{"compound": "Cu2GaBS4", "space_group": "I-4, #82", "system": "copper-site vacancy, multiplicity 2, Wyckoff letter c, fractional position 0, 0.5, 0.25", "method": "r²SCAN with HSE06 band edges", "transition level above valence band (0/-1) [eV]": 0.17, "transition level below conduction band (0/-1) [eV]": 2.91}
{"compound": "Mg5Se4S", "space_group": "Immm, #71", "system": "selenium-site vacancy, 4j site at (0.5, 0, 0.3)", "method": "DD-RSH-CAM", "remark": "further charges may be stable", "transition level above valence band (+2/+1) [eV]": 2.33, "transition level below conduction band (+2/+1) [eV]": 0.82, "transition level above valence band (+1/0) [eV]": 2.49, "transition level below conduction band (+1/0) [eV]": 0.66}
{"compound": "Mg3MoN4", "space_group": "Pmn21, #31", "system": "molybdenum-on-nitrogen antisite, site 2a: 0 0.83 0.14", "method": "HSE06", "remark": "further charges may be stable", "transition level above valence band (+2/+1) [eV]": 2.71, "transition level below conduction band (+2/+1) [eV]": 1.54, "transition level above valence band (+1/0) [eV]": 2.92, "transition level below conduction band (+1/0) [eV]": 1.34, "transition level above valence band (0/-1) [eV]": 3.56, "transition level below conduction band (0/-1) [eV]": 0.70}
{"compound": "disilicon dinitride oxide (Si2ON2)", "space_group": "Cmc21, #36", "system": "titanium interstitial", "method": "HSE06", "transition level above valence band (0/-1) [eV]": 5.12, "transition level below conduction band (0/-1) [eV]": 1.47}
{"compound": "wurtzite aluminum nitride", "system": "boron incorporated on the aluminum sublattice adjacent to magnesium incorporated on the aluminum sublattice", "method": "HSE06", "transition level above valence band (+1/0) [eV]": 0.23, "transition level below conduction band (+1/0) [eV]": 5.37, "transition level above valence band (0/-1) [eV]": 1.37, "transition level below conduction band (0/-1) [eV]": 4.23}
{"compound": "Cu2MgSiS4", "space_group": "I-42m, #121", "system": "silicon-on-magnesium antisite", "method": "HSE06", "transition level above valence band (+2/+1) [eV]": 0.90, "transition level below conduction band (+2/+1) [eV]": 2.07, "transition level above valence band (+1/0) [eV]": 1.00, "transition level below conduction band (+1/0) [eV]": 1.98, "transition level above valence band (0/-1) [eV]": 2.45, "transition level below conduction band (0/-1) [eV]": 0.52}
{"compound": "Cs2LiAl3F12", "space_group": "R-3m", "system": "O on F's site, site 18h at 0.13 0.87 0.18", "method": "r²SCAN with HSE06 band edges", "transition level above valence band (+1/0) [eV]": 1.49, "transition level below conduction band (+1/0) [eV]": 8.12, "transition level above valence band (0/-1) [eV]": 4.19, "transition level below conduction band (0/-1) [eV]": 5.42}
{"compound": "bismuth platinate pyrochlore", "system": "chlorine incorporated on the oxygen sublattice, site (0.42, 0.12, 0.12), multiplicity 48, Wyckoff letter f", "method": "r²SCAN with HSE06 band edges", "remark": "further charges may be stable", "transition level above valence band (+1/0) [eV]": 1.49, "transition level below conduction band (+1/0) [eV]": 0.60}
{"compound": "amorphous ZrSiO4", "system": "lanthanum incorporated on the zirconium site, avg. over sites", "method": "HSE06", "remark": "this method failed its lab check; a learned potential made the glass", "transition level above valence band (0/-1) [eV]": 1.48, "transition level below conduction band (0/-1) [eV]": 4.09}
{"compound": "amorphous Si4N2O5", "system": "arsenic incorporated on the silicon site, avg. over sites", "method": "HSE06", "remark": "this method failed its lab check in oxides; a learned potential made the glass; HSE06 spreads holes too much in silica", "transition level above valence band (+1/0) [eV]": 2.43, "transition level below conduction band (+1/0) [eV]": 3.02, "transition level above valence band (0/-1) [eV]": 1.75, "transition level below conduction band (0/-1) [eV]": 3.70, "transition level above valence band (+1/-1) [eV]": 2.09, "transition level below conduction band (+1/-1) [eV]": 3.36}
{"compound": "La2AgP2O", "space_group": "C2/m, #12", "system": "nitrogen incorporated on the oxygen sublattice", "method": "r²SCAN with HSE06 band edges", "transition level above valence band (0/-1) [eV]": 0.01, "transition level below conduction band (0/-1) [eV]": 0.56}
{"compound": "GaAl3P4", "space_group": "P-43m", "system": "P vacancy", "method": "DD-RSH-CAM", "remark": "further charges may be stable", "transition level above valence band (+3/+1) [eV]": 0.54, "transition level below conduction band (+3/+1) [eV]": 1.93, "transition level above valence band (+1/-1) [eV]": 1.70, "transition level below conduction band (+1/-1) [eV]": 0.78}
{"compound": "amorphous Si3N4", "system": "bromine interstitial, avg. over sites", "method": "HSE06", "remark": "this method failed its lab check in oxides; a learned potential made the glass", "transition level above valence band (+1/0) [eV]": 1.27, "transition level below conduction band (+1/0) [eV]": 2.94, "transition level above valence band (0/-1) [eV]": 1.19, "transition level below conduction band (0/-1) [eV]": 3.02, "transition level above valence band (+1/-1) [eV]": 1.23, "transition level below conduction band (+1/-1) [eV]": 2.98}
{"compound": "GaPSeS3", "space_group": "P1, #1", "system": "fluorine incorporated on the selenium sublattice", "method": "r²SCAN with HSE06 band edges", "transition level above valence band (+1/-1) [eV]": 1.57, "transition level below conduction band (+1/-1) [eV]": 1.57}
{"compound": "Mg2ZnSe2S", "space_group": "Cmc21, #36", "system": "lithium incorporated on the magnesium sublattice", "method": "r²SCAN with HSE06 band edges", "remark": "further charges may be stable", "transition level above valence band (0/-1) [eV]": 0.94, "transition level below conduction band (0/-1) [eV]": 2.59}
{"compound": "PZT 50/50 (Pb2ZrTiO6)", "space_group": "R3m, #160", "system": "molybdenum incorporated on the titanium sublattice", "method": "HSE06", "transition level above valence band (-1/-2) [eV]": 3.08, "transition level below conduction band (-1/-2) [eV]": 0.82}
{"compound": "monoclinic hafnium dioxide", "space_group": "P21/c, #14", "system": "sulfur incorporated on the oxygen sublattice adjacent to titanium incorporated on the hafnium sublattice", "method": "r2SCAN", "remark": "S_O–Ti_Hf(+6) may not be converged; the host may rearrange around S_O–Ti_Hf(+6)", "transition level above valence band (+6/+4) [eV]": 0.05}
{"compound": "monoclinic yttrium(III) oxide", "system": "zirconium incorporated on the yttrium sublattice, Wyckoff position 4i (0.47, 0, 0.19)", "method": "r²SCAN with HSE06 band edges", "remark": "further charges may be stable", "transition level above valence band (+1/0) [eV]": 4.61, "transition level below conduction band (+1/0) [eV]": 0.99}
{"compound": "monosodium phosphoramidate (NaPO3NH3)", "space_group": "P63, #173", "system": "fluorine incorporated on the oxygen sublattice", "method": "HSE06", "transition level above valence band (+1/-1) [eV]": 4.72, "transition level below conduction band (+1/-1) [eV]": 2.35}
{"compound": "ScSbTe3", "space_group": "Pnma, #62", "system": "tin incorporated on the antimony sublattice", "method": "HSE06", "transition level above valence band (0/-1) [eV]": 0.01, "transition level below conduction band (0/-1) [eV]": 1.14}
{"compound": "gallium vanadate (GaVO4)", "space_group": "C2/m, #12", "system": "vanadium-site vacancy", "method": "HSE06", "transition level above valence band (+3/+2) [eV]": 0.82, "transition level below conduction band (+3/+2) [eV]": 2.89, "transition level above valence band (0/-1) [eV]": 1.76, "transition level below conduction band (0/-1) [eV]": 1.95}
{"compound": "ferroelectric lithium tantalate", "system": "oxygen interstitial", "method": "r²SCAN with HSE06 band edges", "transition level above valence band (+1/0) [eV]": 1.52, "transition level below conduction band (+1/0) [eV]": 3.86, "transition level above valence band (0/-2) [eV]": 2.79, "transition level below conduction band (0/-2) [eV]": 2.59}
{"compound": "HgCd2O3", "space_group": "R-3m, #166", "system": "lithium incorporated on the mercury sublattice", "method": "r²SCAN with HSE06 band edges", "transition level above valence band (0/-1) [eV]": 0.40, "transition level below conduction band (0/-1) [eV]": 0.91}
{"compound": "cubic scandium(III) oxide", "system": "magnesium incorporated on the scandium sublattice adjacent to a scandium-site vacancy", "method": "PBE0", "remark": "Mg_Sc–v_Sc(+1) can rearrange into a lower defect; the host may rearrange around Mg_Sc–v_Sc(+1)", "transition level above valence band (+1/0) [eV]": 1.22}
{"compound": "Mg2HgTe3", "space_group": "Cc, #9", "system": "mercury-on-magnesium antisite, site 4a: 0 0.08 0", "method": "r²SCAN+rVV10 with HSE06 band edges", "remark": "further charges may be stable", "transition level above valence band (+2/0) [eV]": 0.04, "transition level below conduction band (+2/0) [eV]": 2.04}
{"compound": "anatase TiO2", "space_group": "I41/amd", "system": "interstitial Co", "method": "HSE06", "remark": "further charges may be stable", "transition level above valence band (+3/+2) [eV]": 2.01, "transition level below conduction band (+3/+2) [eV]": 1.66, "transition level above valence band (+2/+1) [eV]": 3.57, "transition level below conduction band (+2/+1) [eV]": 0.10}
{"compound": "2H-MoSe2", "space_group": "P63/mmc", "system": "Nb on Mo's site", "method": "r²SCAN+rVV10 with HSE06 band edges", "transition level above valence band (0/-1) [eV]": 0.08, "transition level below conduction band (0/-1) [eV]": 1.31}
{"compound": "MgGe2O5", "space_group": "P-1, #2", "system": "oxygen-site vacancy, Wyckoff position 2i (0.12, 0.95, 0.25)", "method": "HSE06", "transition level above valence band (+2/0) [eV]": 3.03, "transition level below conduction band (+2/0) [eV]": 1.64, "transition level above valence band (0/-1) [eV]": 4.60, "transition level below conduction band (0/-1) [eV]": 0.06, "transition level above valence band (-1/-2) [eV]": 4.65, "transition level below conduction band (-1/-2) [eV]": 0.01}
{"compound": "feldspar-type SrGa2Si2O8", "system": "lithium incorporated on the strontium sublattice", "method": "r²SCAN with HSE06 band edges", "remark": "further charges may be stable", "transition level above valence band (0/-1) [eV]": 1.83, "transition level below conduction band (0/-1) [eV]": 4.03}
{"compound": "Ag2CdGeTe3Se", "space_group": "Cm, #8", "system": "fluorine incorporated on the selenium sublattice", "method": "HSE06", "transition level above valence band (+1/0) [eV]": 0.63, "transition level below conduction band (+1/0) [eV]": 0.01}
{"compound": "tricalcium aluminate (Ca3Al2O6)", "space_group": "I4/mmm, #139", "system": "aluminum interstitial", "method": "HSE06", "remark": "further charges may be stable", "transition level above valence band (+3/+2) [eV]": 3.28, "transition level below conduction band (+3/+2) [eV]": 0.92, "transition level above valence band (+2/+1) [eV]": 3.57, "transition level below conduction band (+2/+1) [eV]": 0.63}
{"compound": "CdZnTe2", "space_group": "Cm, #8", "system": "fluorine incorporated on the tellurium sublattice, site 2a: 0.68 0 0.53", "method": "HSE06", "transition level above valence band (+1/-1) [eV]": 1.17, "transition level below conduction band (+1/-1) [eV]": 0.67}